* KLiFe2P2 in P4mm: r2SCAN cohesive energy (E_coh) 3.59 eV/atom, electronic DOS g(E_F) 0.10 per eV per atom, band-structure Sommerfeld coefficient γ_band 1.38 mJ/(mol K²), density 3.20 g/cm³
* Y4AuGa3 in Pmm2: r2SCAN energy above the hull (EAH) 33 meV per atom, cohesive energy (E_coh) 4.33 eV/atom, electronic DOS g(E_F) 0.58 per eV per atom, band-structure Sommerfeld coefficient γ_band 10.88 mJ/(mol K²), density 6.59 g/cm³, formation energy with SOC -0.792 eV/atom
* RuRhP in F-43m: r2SCAN energy above the hull (EAH) 49 meV per atom, cohesive energy (E_coh) 5.65 eV/atom, electronic DOS g(E_F) 0.93 per eV per atom, band-structure Sommerfeld coefficient γ_band 6.57 mJ/(mol K²), density 9.33 g/cm³
* Fe3Ni in Fm-3m: r2SCAN energy above the hull (EAH) 27 meV per atom, cohesive energy (E_coh) 4.70 eV/atom, electronic DOS g(E_F) 0.69 per eV per atom, band-structure Sommerfeld coefficient γ_band 6.56 mJ/(mol K²), density 8.10 g/cm³
* ErCd2 in P6/mmm: r2SCAN energy above the hull (EAH) 0.0 meV per atom, electronic DOS g(E_F) 0.62 per eV per atom, band-structure Sommerfeld coefficient γ_band 4.41 mJ/(mol K²), density 9.21 g/cm³
* LiAgBr3 in Cc: r2SCAN+rVV10 energy above the hull (EAH) 34 meV per atom, cohesive energy (E_coh) 2.69 eV/atom, electronic DOS g(E_F) 0.37 per eV per atom, band-structure Sommerfeld coefficient γ_band 4.40 mJ/(mol K²), density 4.78 g/cm³
* Ba8MgGa2 in Imm2: r2SCAN energy above the hull (EAH) 38 meV per atom, cohesive energy (E_coh) 2.31 eV/atom, electronic DOS g(E_F) 0.68 per eV per atom, band-structure Sommerfeld coefficient γ_band 17.6 mJ/(mol K²), density 4.17 g/cm³
* CuZn2AlSe4 in I-42m: r2SCAN vibrational entropy S_vib at T = 50 K 35.2 J/(mol K), vibrational entropy S_vib at T = 100 K 100.0 J/(mol K), vibrational entropy S_vib at T = 200 K 204.8 J/(mol K), vibrational entropy S_vib at T = 298 K 276.8 J/(mol K), vibrational entropy S_vib at T = 600 K 411.2 J/(mol K), vibrational entropy S_vib at T = 1000 K 512.0 J/(mol K)
* Zr3MoN6 in Cmc21: PET-MAD, harmonic, on a structure that the potential relaxed and DFT didn't upper-to-lower edge frequency ratio of the lowest phonon band gap (machine-learning potential, 1 if no gap) 1.06, zero-point energy from a machine-learned potential 74.9 meV per atom, vibrational entropy at 298 K by a learned potential 171 J/(mol K)
* chalcopyrite silver aluminium selenide (AgAlSe2): r2SCAN directionally averaged linear coefficient of thermal expansion (CTE) at 300 K 5.760 ×10⁻⁶ K⁻¹, Grüneisen parameter at 300 K 0.658, constant-pressure heat capacity at 300 K 92.72 J/(mol K), absolute entropy at 298.15 K 151.16 J/(mol K)
* CoIrGe in Pnma: r2SCAN energy above the hull (EAH) 119 meV per atom, cohesive energy (E_coh) 5.35 eV/atom, electronic DOS g(E_F) 0.49 per eV per atom, band-structure Sommerfeld coefficient γ_band 3.45 mJ/(mol K²), density 13.64 g/cm³, formation energy with SOC -0.091 eV/atom
* Mg3ZnGa in P1: r2SCAN energy above the hull (EAH) 101 meV per atom, cohesive energy (E_coh) 1.94 eV/atom, electronic DOS g(E_F) 0.34 per eV per atom, band-structure Sommerfeld coefficient γ_band 4.00 mJ/(mol K²), density 3.57 g/cm³
* CoIn2SnO6 in R3: r2SCAN+U heat capacity C_v at 50 K 28 J/(mol K), heat capacity C_v at 100 K 80 J/(mol K), heat capacity C_v at 200 K 157 J/(mol K), heat capacity C_v at 298 K 196 J/(mol K), heat capacity C_v at 600 K 233 J/(mol K), heat capacity C_v at 1000 K 243 J/(mol K)
* Y2Fe2In in Cmmm: PBEsol+DMFT Sommerfeld coefficient γ 22.040 mJ/(mol K²)
* HfMoS2Te2 in P3m1: PBEsol+DMFT Sommerfeld coefficient γ 5.088 mJ/(mol K²)
* RhIrAs6 in C2/m: r2SCAN energy above the hull (EAH) 0.0 meV per atom, cohesive energy (E_coh) 4.22 eV/atom, electronic DOS g(E_F) 0.001 per eV per atom, band-structure Sommerfeld coefficient γ_band 0.024 mJ/(mol K²), density 8.03 g/cm³, formation energy with SOC -0.492 eV/atom
* C10H8Br4Cu2S8 in P21/c: r2SCAN+rVV10 energy above the hull (EAH) 157 meV per atom, cohesive energy (E_coh) 4.21 eV/atom, electronic DOS g(E_F) 0.19 per eV per atom, band-structure Sommerfeld coefficient γ_band 14.4 mJ/(mol K²), density 2.76 g/cm³
* Ni5IrZn6 in Cmmm: r2SCAN energy above the hull (EAH) 3 meV per atom, cohesive energy (E_coh) 3.52 eV/atom, electronic DOS g(E_F) 0.42 per eV per atom, band-structure Sommerfeld coefficient γ_band 11.8 mJ/(mol K²), density 10.17 g/cm³, formation energy with SOC -0.249 eV/atom
* NaGaSnS4 in I-4: r2SCAN, harmonic, at constant volume harmonic heat capacity C_V at 298 K (r2SCAN) 158.2 J/(mol K)
* MgMn2GaO6 in P1: r2SCAN+U vibrational entropy S_vib at T = 50 K 4 J/(mol K), vibrational entropy S_vib at T = 100 K 24 J/(mol K), vibrational entropy S_vib at T = 200 K 89 J/(mol K), vibrational entropy S_vib at T = 298 K 153 J/(mol K), vibrational entropy S_vib at T = 600 K 301 J/(mol K), vibrational entropy S_vib at T = 1000 K 421 J/(mol K)
* Hf2TiIrAu2Al3 in Amm2: r2SCAN energy above the hull (EAH) 11 meV per atom, cohesive energy (E_coh) 5.45 eV/atom, electronic DOS g(E_F) 0.49 per eV per atom, band-structure Sommerfeld coefficient γ_band 10.26 mJ/(mol K²), density 11.42 g/cm³, formation energy with SOC -0.800 eV/atom
* Ti7Ni6 in R-3m: r2SCAN energy above the hull (EAH) 23 meV per atom, cohesive energy (E_coh) 5.02 eV/atom, electronic DOS g(E_F) 1.02 per eV per atom, band-structure Sommerfeld coefficient γ_band 31.3 mJ/(mol K²), density 6.50 g/cm³
* BaNiO3-type barium titanium selenide (BaTiSe3): r2SCAN+rVV10 energy above the hull (EAH) 5 meV per atom, cohesive energy (E_coh) 4.82 eV/atom, electronic DOS g(E_F) 0.22 per eV per atom, band-structure Sommerfeld coefficient γ_band 2.65 mJ/(mol K²), density 5.46 g/cm³
* cotunnite-type calcium fluoride (CaF2): r2SCAN lowest ω_opt(Γ) (< 0 if imaginary) 88.17 cm⁻¹, directionally averaged linear coefficient of thermal expansion (CTE) at 300 K 18.55 ×10⁻⁶ K⁻¹, Grüneisen parameter at 300 K 1.656, constant-pressure heat capacity at 300 K 66.87 J/(mol K), absolute entropy at 298.15 K 69.81 J/(mol K); vs experimental value: CaF2 (Fm-3m): linear thermal expansion coefficient = 18.9 10⁻⁶/K (300 K), Grüneisen parameter = 1.9 (298 K, from thermal expansion, thermal and elastic data); CaF2 (fluorite, Fm-3m): heat capacity = 67.03 J/(mol K) (298 K), standard entropy = 68.9 J/(mol K) (298.15 K)